Calculations on Sc4NiPt2 (#166) with DFT-r2SCAN yield a R at λ = 450 nm of 33 %, a R at λ = 550 nm of 36 %, a R at λ = 633 nm of 54 % and a R at λ = 650 nm of 55 %. With DFT-r2SCAN, we obtain for TiGeSi (Cmcm) a R at λ = 450 nm of 51 %, a R at λ = 550 nm of 51 %, a R at λ = 633 nm of 52 % and a R at λ = 650 nm of 52 %. With DFT-r2SCAN, we obtain for AgAu5Zn2 (Immm) a R at λ = 450 nm of 59 %, a R at λ = 550 nm of 74 %, a R at λ = 633 nm of 78 % and a R at λ = 650 nm of 77 %. With DFT-r2SCAN, we obtain for CaPt2B (#180) a R at λ = 450 nm of 48 %, a R at λ = 550 nm of 52 %, a R at λ = 633 nm of 54 % and a R at λ = 650 nm of 53 %.